Computed values

crystal, space group, theory, result
TiCrCsF₆, C2, r2SCAN+U, cell volume (36 atoms) 603.4 Å³; volume per atom 16.76 Å³
PdAgRb₂Cl₅, P4/mmm, r2SCAN, cell volume (9 atoms) 257.1 Å³
Al₂In₃Zr₃, P6̄2m, r2SCAN, cell volume V 167.8 Å³; number of atoms in the cell 8; volume per atom 20.97 Å³
YSe, Immm, PET-MAD-S 1.6 (machine-learned potential), cell volume 95.60 Å³; number of atoms in the cell 4
CuZr, R-3m, PBEsol, "volume of the conventional unit cell (hexagonal axes, Z = 3) 104.4 Å³"
KHIBr, P6₃mc, r2SCAN+D3(BJ), unit-cell volume (Z = 2) 317.9 Å³; volume per atom 39.74 Å³
CdSbCl, Ima2, r2SCAN+rVV10, volume of the conventional unit cell (Z = 4) 342.0 Å³; volume per atom 28.50 Å³
CaIn2, P63/mmc, r2SCAN, volume of the unit cell (6 atoms) 162.2 Å³